Simulation summary

Compound & Space group & System & Method & min. optical phonon freq. at Γ (imag. as negative) [cm⁻¹] \\
\hline
SrAl$_{4}$ & No. 139 & with the lattice vectors of SrGa$_{4}$ & r2SCAN & 40.10 \\